Calculated properties

Ra2VBr6 (P21/c) by r²SCAN+U+rVV10 => m_h* along b 26 m_e, hole effective mass along the a axis 29 m_e
Rb2ZnGe (Cmcm) by DFT-r2SCAN => hole effective mass along the a axis 1.1 m_e, m_h* (∥ c) 1.2 m_e, m_h* along b 3.5 m_e
TiCl4·5H2O (C2/c) by r²SCAN+rVV10 => hole effective mass at 14° from [10−1] 8.1 m_e, m_h* along b 10 m_e, hole effective mass at 7° from [101] 23 m_e
PbO-type iron monoselenide by r²SCAN+rVV10 => in-plane (ab) hole effective mass 1.2 m_e
LiCu2F4 (P21/m) by DFT-r2SCAN => effective mass of holes in the [10−1] direction 9.1 m_e
NaTlW2O8 (P2/c) by DFT-r2SCAN => hole effective mass perpendicular to the ab plane 1.8 m_e, m_h* along b 10 m_e, hole effective mass along the a axis 15 m_e
C12H16OSe2 (P-1) by r²SCAN+rVV10 => m_h* (8° from b) 2.4 m_e, hole effective mass at 16° from the normal to the ab plane 9.1 m_e, m* of holes at 14° from the a-axis 22 m_e
Ba3AgSi2O8 (C2/m) by DFT-r2SCAN => m_h* along b 2.9 m_e, hole effective mass at 11 degrees from the direction perpendicular to the bc plane 3.3 m_e, m_h* (11° from c) 5.0 m_e